- Ta3PtN [Pmmm, no. 47]: r2SCAN unit-cell volume (Z = 1) 73.88 Å³, volume per atom 14.78 Å³
- Ti2Pt6CuAg3 [Cm, no. 8]: EAM (force field) (remark: doubtful: it relaxed to a cell whose proportions differ from the given one's by over 8%) volume of the unit cell 364.5 Å³, number of formula units Z 2
- Li5GaS4 [P21/m, no. 11]: PBE volume of the unit cell 340.4 Å³, number of formula units Z 2
- W2Re2C [P-3m1, no. 164]: r2SCAN unit cell volume 67.30 Å³, number of formula units Z 1, volume per atom 13.46 Å³
- Ag3TeS3 [P21/m, no. 11]: optB88-vdW volume of the unit cell 333.8 Å³, number of atoms in the cell 14, volume per atom 23.84 Å³
- YMn2Sn2 [Fmmm]: r²SCAN+rVV10 (remark: doubtful: the cells may be in different spin or electronic states, so their differences needn't come from the stated change) unit cell volume (Z = 4) 444.6 Å³
- Hf3TaC4 [Cmmm, no. 65]: HSE06 unit cell volume (Z = 2) 192.9 Å³
- Ca2PdCuP2 [P-6m2, no. 187]: PBEsol unit cell volume 112.6 Å³, number of atoms in the cell 6
- WNi5PtCu5 [Cm]: PBEsol volume of the conventional unit cell 278.5 Å³, number of formula units Z 2, volume per atom 11.60 Å³
- Ca2CuBi [Immm, no. 71]: HISS cell volume (Z = 2) 218.3 Å³
- RbTiSSe [Pmm2, no. 25]: LDA conventional cell volume (Z = 1) 118.5 Å³
- HgAu2SiTe4 [I-42m]: r²SCAN+rVV10 unit-cell volume (Z = 2) 486.4 Å³, volume per atom 30.40 Å³
- In5GaSn [Pbcm]: r2SCAN unit cell volume (Z = 4) 717.4 Å³, volume per atom 25.62 Å³
- CsAg2I3 [Immm, no. 71]: PBEsol unit cell volume (12 atoms) 438.3 Å³
- Sc2Ni3P4 [P-4m2]: r2SCAN cell volume 125.0 Å³, number of formula units Z 1
- K2NiF4-type K2MgF4: optB86b-vdW unit-cell volume 208.5 Å³, number of atoms in the cell 14
- NiWAs2 [P63/mmc]: LDA conventional cell volume (Z = 2) 117.6 Å³
- MgAgCu [P4/nmm]: PET-MAD-S 1.6 (machine-learned potential) cell volume V (Z = 2) 94.98 Å³, volume per atom 15.83 Å³
- Y3InBr3 [Pm-3m, no. 221]: r²SCAN+rVV10 cell volume 205.0 Å³, number of atoms in the cell 7
- CrMoRu [Imma]: PBEsol unit cell volume 162.8 Å³, number of atoms in the cell 12
- Ba3ZrTi2O9 [P4/mmm, no. 123]: PBE cell volume (15 atoms) 209.2 Å³, volume per atom 13.95 Å³
- SiNbN2 [P3m1, no. 156]: PBE unit-cell volume (4 atoms) 44.53 Å³
- HfNb3PtIn [P1, no. 1]: r2SCAN volume of the conventional unit cell (Z = 2) 220.6 Å³
- bismuth selenide (Bi2Se3) [P21/m, no. 11]: r²SCAN+rVV10 cell volume V (10 atoms) 291.5 Å³